First-principles data

crystal, space group, system, method, result
Al3GaP2As2, "Pmm2, #25", under 6 GPa, GFN1-xTB (tight binding), volume 20.3 Å³/atom
Co2AgAc3O9, "Cc, #9", -, r2SCAN+U, volume 12.8 Å³/atom
Rb5AtCl4, "C2/m, #12", -, HSE06, calculated least direct gap 4.40 eV; calculated band gap with spin-orbit coupling 3.77 eV; calculated least direct gap with spin-orbit coupling 3.77 eV
Ca5As4, "Cmce, #64", calculated at 600 K, r2SCAN+rVV10, lattice thermal conductivity 1.1 W/(m K); isotopically pure lattice thermal conductivity 1.1 W/(m K); lattice thermal conductivity in 100 nm grains 0.98 W/(m K); lattice thermal diffusivity 0.66 mm²/s; isochoric heat capacity 1.64 MJ/(m³ K); heat capacity weighted anharmonic linewidth percent of frequency 4.8